Calculated properties

epsilon-NbN (P63/mmc) by r2SCAN => formation energy -1.20 eV atom⁻¹; vs measured: NbN (ε, hexagonal, P63/mmc): formation enthalpy -234 kJ/mol
chalcopyrite copper gallium disulfide by r2SCAN => formation energy -0.71 eV atom⁻¹
MgB2N2 (P63/mmc) by r2SCAN => formation energy -0.71 eV atom⁻¹
MgAg<sub>5</sub>Ga<sub>3</sub> (R-3c) by PBE => formation energy -0.06 eV atom⁻¹
Rb<sub>4</sub>Sr<sub>2</sub>Sb<sub>2</sub>O (I4/mmm) by PBEsol => formation energy -0.96 eV atom⁻¹
Pt<sub>3</sub>Pb<sub>2</sub>Te<sub>2</sub> (P-3m1) by r2SCAN+rVV10 => formation energy -0.31 eV atom⁻¹
α-NbO2 (I41/a) by r2SCAN => formation energy -2.79 eV atom⁻¹; vs measured: formation enthalpy -799.3 kJ/mol (298 K)
La<sub>4</sub>Mg<sub>2</sub>PdGe<sub>3</sub> (Immm) by r2SCAN => formation energy -0.79 eV atom⁻¹